The (110) face of chalcopyrite CuAlSe$_{2}$ was studied in the study of adsorption in HSE06 (starting from r2SCAN's structures), where its HSE06 adsorption energy of S equals 0.60 eV.